First-principles data

DFT-PBEsol predicts that Co3Ir (space group No. 44) has an electronic mean free path λ at room temperature weighted by contribution to the current of 6.1 nm and a conductivity spin polarization (σ_maj − σ_min)/(σ_maj + σ_min) of 10 %.
DFT-PBEsol predicts that Ni8Ir (space group No. 139) has an electronic mean free path λ at room temperature weighted by contribution to the current of 24 nm and a conductivity spin polarization (σ_maj − σ_min)/(σ_maj + σ_min) of 79 %.
DFT-PBEsol gives Fe15Pd (space group Pm-3m) an electronic mean free path λ at room temperature weighted by contribution to the current of 7.8 nm and a conductivity spin polarization (σ_maj − σ_min)/(σ_maj + σ_min) of 56 %.
DFT-PBEsol predicts that MnRh3Ga2 (space group No. 164) has an electronic mean free path λ at room temperature weighted by contribution to the current of 23 nm and a conductivity spin polarization (σ_maj − σ_min)/(σ_maj + σ_min) of 6 %.